DFT results

r²SCAN predicts that RuRhPt6 intermetallic (C2/m) has a total magnetic moment per atom of 0.34 μB per atom. r²SCAN predicts that Sr2Pd3In (R-3m) has an ε2 at 3 eV excluding the intraband (Drude) term of 7.1 and an ε2 at 5 eV excluding the intraband (Drude) term of 4.9.